Calculated properties

Within r2SCAN+rVV10, Co2VTe3 (space group P21/m) is found to have a mean Bader charge (Co) of 0.04 e, a mean Bader charge (V) of 1.14 e and a mean Bader charge (Te) of -0.41 e.

Cu4 Sb1 (space group I4/m) was studied in r2SCAN, where its field gradient Vzz (Cu) equals 1.80 ×10²¹ V/m², its field gradient's asymmetry (Cu) equals 0.60, its quadrupole coupling size (Cu) equals 9.59 MHz, its highest NQR line (Cu) equals 5.07 MHz, its field gradient Vzz (Sb) equals -3.50 ×10²¹ V/m² and its field gradient's asymmetry (Sb) equals 0.00.

Within HSE06 with spin–orbit coupling, Mg1 Ni2 Sb2 Ti1 (space group I-42d) is found to have a undoped carriers of each sign (300 K) of 7.8e+14 per cm³, a undoped carriers of each sign (600 K) of 5.1e+17 per cm³ and a undoped carriers of each sign (900 K) of 6.4e+18 per cm³.

Within r2SCAN+rVV10, SrAt2 (space group P-3m1) (at 300 K) is found to have a median free path (heat carriers) of 14 nm, a median speed (heat carriers) of 0.99 km/s and a median lifetime (heat carriers) of 13 ps.

Within a dielectric-dependent hybrid with spin–orbit coupling, the junction between β-Al0.75Ga1.25O3 and β-Al1.5Ga0.5O3, (010) orientation, at the in-plane lattice constant of β-Al1.25Ga0.75O3 is found to have an electron barrier from the first layer into the second of 0.752 eV, a calculated first layer's gap of 6.104 eV and a calculated second layer's gap of 7.003 eV.

BaYNiO4 (space group Pnma) was studied in r2SCAN+U, where its volume equals 13.2 Å³ per atom.

Within r2SCAN+rVV10, the Gd1 H2 N1 O5(001) surface (space group P21) (top layer O (out of NO2), then NO (out of NO2) and O) is found to have a surface energy of 0.42 J/m².

Experiment gives O5 Ta2 (phase not stated) at ambient pressure a band gap of 4.0 eV. Within B3PW91, O5 Ta2 (space group Cmmm) (pressurized to 1.5 GPa) is found to have a calculated band gap of 3.88 eV.